Formula & Space group & Functional & Remark & Result \\
\hline
CsCO & I4/mmm & r²SCAN & - & cell volume V 258.1 Å³; number of atoms in the cell 12 \\
IrSeI & P6$_3$mc & r2SCAN+D4 & - & unit cell volume (Z = 2) 149.4 Å³ \\
Au$_2$CuSn$_3$ & P6$_3$22 & r²SCAN & - & volume of the conventional unit cell (Z = 2) 259.3 Å³ \\
ordered Mg$_{0.25}$Cd$_{0.75}$O & Cm & SevenNet-l3i5 (machine-learned potential) & - & cell volume V (16 atoms) 253.0 Å³ \\
CsZnI$_3$ & C2/m & PET-OMAD-S (machine-learned potential) & - & unit cell volume 848.7 Å³; number of formula units Z 4 \\
AuBiO2 & P4mm & PBE+D3(BJ) & - & unit cell volume (4 atoms) 61.94 Å³ \\
Pb$_2$FeNbO$_6$ & Fm-3m & HSE06 & not the ground state; doubtful: two programs disagree under PBEsol & unit cell volume 508.3 Å³; number of formula units Z 4; volume per atom 12.71 Å³ \\
L10 NiPt & P4/mmm & PET-OMat-S (machine-learned potential) & - & cell volume (Z = 1) 26.63 Å³ \\